According to DFT (r2SCAN), tetragonal cesium calcium hydride (Cs2CaH4) (I4/mmm) has a theoretical density of 3.15 g/cm^3, an energy relative to the most stable decomposition products of -10 meV per atom and a cohesive energy Ec of 2.28 eV/atom.
At the r2SCAN, of the electrons alone, at long wavelengths level, Cs3YF6 (I4/mmm) shows a n_max − n_min of 0.032 and a refractive index of 1.455.
According to HSEsol, rhombohedral lithium lanthanum oxide (Li3LaO3) (R-3) has a calculated minimum direct band gap of 5.95 eV and a theoretical density of 4.06 g/cm^3.
At the revPBE level, rhombohedral cesium hexafluorobromate (R-3) (remark: doubtful) shows a hole effective mass mh* harmonically averaged over directions of 4.045 m_0.
At the r2SCAN+rVV10 level, rhombohedral manganese thallium sulfide (Mn2Tl15S3) (R-3m) shows a largest site-resolved magnetic moment of 4.13 Bohr magnetons, a spontaneous magnetization of 0.00 T, a Fermi-level spin polarization magnitude of 0.0 % and an energy change from FM to the most stable non-FM ordering of -20 meV per magnetic atom.
At the hybrid DFT (HSE06) level, tetragonal strontium hydride bromide (P4/nmm) shows a calculated VBM–CBM gap of 4.8 eV.
According to r2SCAN+rVV10, harmonic, orthorhombic rubidium platinum phosphide (Rb2PtP2) (Cmcm) (element: Rb) has a lowest Γ-point optical phonon frequency (r2SCAN, negative if imaginary) of 40 cm⁻¹, a largest vibrational wavenumber at the Brillouin-zone centre (r2SCAN, LO shift omitted) of 505 cm⁻¹, a lowest r2SCAN vibrational frequency among modes that double the unit cell (negative for an imaginary mode) of 29 cm⁻¹, a max. imag. phonon freq. (r2SCAN, listed as negative, 0 if none) of 0 cm⁻¹, a highest frequency in the r²SCAN phonon dispersion of 506 cm⁻¹ and an average phonon frequency ⟨ω⟩ calculated with r2SCAN of 149 cm⁻¹.
According to r2SCAN+rVV10, monoclinic Be(N3)Cl (P2/c) has a theoretical density of 1.99 g/cm^3, an energy relative to the most stable decomposition products of 298 meV per atom and a cohesive energy Ec of 4.37 eV/atom.
At the DFT (r2SCAN) level, tetragonal Ru-Ag-Cu compound RuAgCu2 (P4/mmm) shows a DOS near EF (about ±0.2 eV) of 0.520 states/eV per atom, an intraband plasma frequency ωp (isotropic average) of 5.606 eV, a basal-plane Drude plasma energy ħω_p of 4.832 eV, a free-carrier plasma energy in the c direction of 6.899 eV, a (ρλ)_avg over directions of 10.20 10⁻¹⁶ Ω m² and a resistivity–mean free path product in the basal plane of 14.36 10⁻¹⁶ Ω m².
At the r2SCAN+rVV10 level, orthorhombic Li3PH2 (Pmc2_1) shows a formation enthalpy of -0.5 eV/atom.
According to DFT-LDA, tetragonal ordered Cs0.5Rb0.5H (P4/mmm) has a speed of sound (longitudinal, polycrystalline) of 2.688 km s⁻¹, a shear sound speed (polycrystalline) of 1.592 km s⁻¹ and a θD from the mean sound velocity of 176.0 K.
In the lab, AlP (F-43m) shows a formation enthalpy of -164.5 kJ/mol, or -0.8525 eV/atom (298 K, relative to white phosphorus). According to DFT (r2SCAN), tetragonal aluminum phosphide (P4_2/mnm) has a formation enthalpy of -0.7 eV/atom.
At the DFT (r2SCAN) level, monoclinic silver osmium tantalum oxide (Ag2OsTaO6) (P2_1/c) shows a theoretical density of 9.65 g/cm^3, a cohesive energy Ec of 5.38 eV/atom and a D(EF) of 0.087 per eV per atom.
According to DFT (r2SCAN), Si: silicon with 2 Sb added and 1 Si removed, in charge state +1, structure 110f7d has an energy difference ΔE with respect to the starting configuration of 0.07 eV.
At the DFT (r2SCAN) level, KMn4AsS3 (I4mm) shows a volume per atom of 22 Å³/atom.
According to DFT (r2SCAN), tetragonal potassium lithium sulfide (KLiS) (P4/nmm) (temperature: 300, doping: 19) has a Fermi surface complexity factor at a hole concentration of 10¹⁹ cm⁻³ and 300 K of 4.0, a p-type power factor maximised over carrier concentration at room temperature for a 10 fs scattering time of 18.9 μW/(cm K²), a maximum p-type power factor along the best axis at room temperature (τ = 10 fs) of 27.5 μW/(cm K²) and a ratio of the maximum p-type power factor along the best axis to the worst-axis power factor at the same carrier concentration and 300 K of 13.8.
According to rigid-ion Morse (force field), monoclinic ordered Zr0.25Ti0.75O2 (Cm) (under biaxial strain of +2% in the (010) plane) has an E_strain of 9.999 meV per atom and an average in-plane stress (tensile positive) of 6.212 GPa.
At the hybrid DFT (HSE06) level, monoclinic Ca4SiN4 (P2_1/c) shows a calculated VBM–CBM gap of 2.5 eV.
At the r2SCAN+rVV10 level, rhombohedral calcium copper zirconium nitride (Ca3CuZr2N4) (R3m) shows an energy relative to the most stable decomposition products of 115 meV per atom and a D(EF) of 0.23 per eV per atom.
According to PBEsol with the coupling to phonons, orthorhombic Ba-In compound BaIn2 (Imma) has a Sommerfeld constant γ of 1.83 mJ/(mol K²).
At the DFT-LDA level, cubic Hf-Cu-In compound HfCu2In (Fm-3m) shows a single-crystal elastic constant C44 of 85.28 GPa, a Voigt-Reuss-Hill Poisson ratio ν_VRH of 0.327, a speed of sound (longitudinal, polycrystalline) of 4.478 km s⁻¹, a shear sound speed (polycrystalline) of 2.268 km s⁻¹ and a θD from the mean sound velocity of 305.3 K.
According to r2SCAN+rVV10, rhombohedral In3SCl (R3c) has a net magnetization of 0.0 Bohr magnetons per atom.
According to hybrid DFT (HSE06), wurtzite-derived beryllium silicon nitride has a calculated VBM–CBM gap of 6.5 eV.
At the r2SCAN, for the best-conducting or the mean polarisation level, CaZrPt2As2 (P63/mmc) (remark: above a zero of ε1 at 1.25 eV that is too damped to count) shows a lowest plasmon resonance energy (max-conductivity or avg. polarization) of 15.36 eV.
At the DFT (r2SCAN) level, tetragonal yttrium magnesium hydride (Y2MgH2) (I4/mmm) shows an electrical resistivity due to phonon scattering at room temperature in the direction of highest conductivity, calculated with r²SCAN of 20.75 μΩ cm.
According to DFT (r2SCAN), rhombohedral titanium chromium carbide (TiCrC2) (R-3m) has an a-axis lattice constant of 2.954 Å, a lattice parameter c of 14.55 Å, a theoretical density of 5.613 g/cm^3 and a nearest-neighbor distance averaged over all atoms of 2.076 Å.
At the hybrid DFT (HSE06) level, Tl2HfBr6 (Fm-3m) shows a calculated minimum direct band gap of 4.07 eV.
At the SevenNet-l3i5 (machine-learned potential) level, orthorhombic ordered Ge0.7Sn0.3 (Imm2) shows a θD from the mean sound velocity of 206.2 K.
At the DFT (r2SCAN) level, orthorhombic CsSnIO6 (Imma) shows a net magnetization of 0.0 Bohr magnetons per atom.
According to DFT (PBE), rhombohedral titanium niobium carbide (TiNbC2) (R-3m) has a formation enthalpy of -0.8 eV/atom.
As measured, SnO (P4/nmm) has a density of 6.3 g/cm³. According to optB86b-vdW, rhombohedral tin monoxide (R3c) has a theoretical density of 5.56 g/cm^3 and an energy relative to the most stable decomposition products of 205 meV per atom.
According to DFT (r2SCAN), hexagonal niobium tin boride (Nb2SnB) (P6_3/mmc) has a bandwidth of hyperbolic dispersion of 0.00 eV, a CIELAB chroma of 4, a CIE L* of 72, an a* of 0.00, a CIE 1976 colour parameter b* of -4 and a lowest plasma energy Ep over electric-field directions of 4.02 eV.